First-principles data

compound, symmetry, system, functional, remark, result
triclinic C9H21P, "P-1, triclinic", -, r2SCAN+rVV10, -, m*_DOS (electrons) 2.9 m₀; electron effective density of states (Nc) at 300 K 1.2e+20 cm^-3; E_CB2 − E_CB1 0.12 eV; hole effective mass 3.1 m₀; hole DOS mass m_dh 7.1 m₀; effective density of states in the valence band at 300 K 4.7e+20 cm^-3
monoclinic Na9GdSi4S12, "C2, monoclinic", 155Gd Mössbauer resonance, r²SCAN, -, δ(Gd) relative to the SmPd3 source 0.50 mm/s; Mössbauer quadrupole coupling of gadolinium -2.04 mm/s; V_zz(Gd) -4.63 ×10²¹ V/m²; η_Q(Gd) 0.02
Ba3SrS4, P4/mmm, "(111) surface, ending in BaS over BaS and SrS, from the bulk band edges", r2SCAN+rVV10, -, conduction band minimum below the vacuum level 2.1 eV
rhombohedral Li2Sr2Ca2Ge2Te4Se3, "R-3m, rhombohedral", -, r2SCAN+rVV10, -, G-modulus 29 GPa; Young's modulus E 71 GPa
Fe3RhSb8, P2/m, -, r²SCAN, -, "per-atom electron population of the occupied Fe(3d) states 6.9; iron 3d band centre (filled states only, Fermi level at zero) -2.08 eV; per-atom electron population of the occupied Rh(4d) states 8.5; rhodium 4d band centre (filled states only, Fermi level at zero) -2.84 eV; per-atom electron population of the occupied Sb(5s) states 1.7; antimony 5s band centre (filled states only, Fermi level at zero) -9.40 eV"
triclinic Bi3O2(PO4)2, "P-1, triclinic", -, HSE06, -, theoretical band-gap energy 0.0 eV
monoclinic BiInS2, "C2/c, monoclinic", -, r2SCAN+rVV10, -, ε_2 at 0.5 eV excluding the intraband (Drude) term 5.1; ε_2 at 0.75 eV excluding the intraband (Drude) term 1.5; ε_2 at 1 eV excluding the intraband (Drude) term 0.89; ε_2 at 1.25 eV excluding the intraband (Drude) term 0.83; ε_2 at 1.5 eV excluding the intraband (Drude) term 1.3; ε_2 at 2 eV excluding the intraband (Drude) term 3.2
tetragonal BeCdSn2As4, "I-42m, tetragonal", -, r2SCAN+SOC, "The undoped crystal's own electrons and holes change the coefficient by 10 μV/K or more up to 10¹⁹ per cm³ at 600 K and up to 10²⁰ at 900 K, and the second set's often at heavier doping and lower temperature too. Those values, of which some even have their sign reversed, hang on the gap, and on giving electrons and holes the same relaxation time. r2SCAN usually makes a gap too narrow. HSE06 gives these bands a gap of 0.60 eV", intrinsic σ/τ along the a axis at 300 K 0.0099 ×10¹⁸ per Ω m s; intrinsic σ/τ along the a axis at 600 K 0.37 ×10¹⁸ per Ω m s; intrinsic σ/τ along the a axis at 900 K 1.7 ×10¹⁸ per Ω m s; intrinsic c-axis conductivity per unit relaxation time (σ_c/τ) at T = 300 K 0.0083 ×10¹⁸ per Ω m s; intrinsic c-axis conductivity per unit relaxation time (σ_c/τ) at T = 600 K 0.32 ×10¹⁸ per Ω m s; intrinsic c-axis conductivity per unit relaxation time (σ_c/τ) at T = 900 K 1.4 ×10¹⁸ per Ω m s
orthorhombic SnGeSeS, "Pmc2_1, orthorhombic", "temperature: 900, bands: hse06, carriers: holes, doping: 19", strained cells' stresses (r2SCAN+rVV10), -, longitudinal modulus used as AMSET input 62 GPa
Cd2Mg3S2Te3, R3m, +2% biaxial strain in the (0001) plane, PET-MAD-S 1.6 (machine-learned potential), -, atomic volume 31 Å³/atom
tau7-Fe2Al3Si3, -, "Vac(Si)^{0}, site 4e at 0.18 0.62 0.65, Si-rich", r²SCAN, -, E_f (unrelaxed) 1.71 eV; change in total magnetization 0.0 Bohr magnetons
1T-Nb2CS2, -, +2.25% shear strain between [1-100] and [0001], PBEsol+DMFT, -, largest paramagnetic-state d-shell local moment at long times 0.052 Bohr magnetons; highest instantaneous on-site magnetic moment of the d electrons 1.660 Bohr magnetons; quasiparticle mass renormalization 1.049